First-principles data

BiPd2O4 (I41/a, No. 88) was studied in r²SCAN+rVV10, where its unit-cell volume (28 atoms) equals 344.1 Å³. Within r2SCAN meta-GGA, Sc2TiN2 (Immm, No. 71) is found to have a unit-cell volume of 129.5 Å³ and a number of formula units Z of 2. Zr3N2 (R3m, No. 160) was studied in DFT (PBE), where its cell volume (hexagonal axes, Z = 3) equals 219.5 Å³. Within r2SCAN meta-GGA, Na2CoO2 (R-3m, No. 166) is found to have a cell volume (hexagonal axes, 15 atoms) of 218.2 Å³ and a volume per atom of 14.55 Å³. Cd3Se2S (Cmc21, No. 36) was studied in Stillinger-Weber (force field), where its cell volume (24 atoms) equals 640.5 Å³. Zr2CoAl8 (P4/mmm, No. 123) was studied in OFR2, where its unit-cell volume equals 177.9 Å³ and its number of atoms in the cell equals 11. Within r²SCAN+rVV10, NaNi3Be2Sb2 (R-3m, No. 166) is found to have a cell volume (hexagonal axes, Z = 3) of 374.4 Å³. Within DFT-LDA, Ca2MgCd3Sb4 (Cm) is found to have a cell volume V (20 atoms) of 532.0 Å³. Within r²SCAN+rVV10, Tl3Pu3HfS8 (R-3m, No. 166) is found to have a unit-cell volume (hexagonal axes, Z = 3) of 1240 Å³. Within r2SCAN meta-GGA, Cd2HgZnS4 (P3m1, No. 156) is found to have a unit cell volume of 192.2 Å³, a number of formula units Z of 1 and a volume per atom of 24.02 Å³. CdI2-type TiCl2 was studied in MS2, where its unit cell volume (3 atoms) equals 73.11 Å³. TlBO2 (R3, No. 146) was studied in r2SCAN meta-GGA, where its cell volume (hexagonal axes) equals 609.5 Å³ and its number of formula units Z equals 9. Within r2SCAN meta-GGA, CsCu2Cl3 (Cmcm, No. 63) is found to have a unit cell volume of 631.7 Å³ and a number of atoms in the cell of 24. Within r2SCAN meta-GGA, Ga5Ge2Bi (R-3m, No. 166) is found to have a cell volume V (hexagonal axes) of 6098 Å³ and a number of formula units Z of 30. CaIrO3-type Ga2O3 was studied in DFT (PBEsol), where its volume of the conventional unit cell (20 atoms) equals 185.4 Å³. Within revPBE+D3(BJ), KZnSb (P-6m2) is found to have a conventional cell volume (3 atoms) of 91.68 Å³ and a volume per atom of 30.56 Å³.